Computed values

At the DFT (r2SCAN) level, Al7CuCa2 (P-4m2) shows a formation energy relative to the convex hull of 50 meV per atom, a cohesive energy per atom of 3.56 eV/atom, a total density of states (TDOS) at EF of 0.23 per eV per atom, an unrenormalized Sommerfeld coefficient γ0 of 5.4 mJ/(mol K²) and a density of 2.75 g/cc.
At the DFT (r2SCAN) level, Zn2AgPd3Mg3 (P-62m) shows a formation energy relative to the convex hull of 104 meV per atom, a cohesive energy per atom of 3.01 eV/atom, a total density of states (TDOS) at EF of 0.31 per eV per atom, an unrenormalized Sommerfeld coefficient γ0 of 6.57 mJ/(mol K²) and a density of 7.43 g/cc.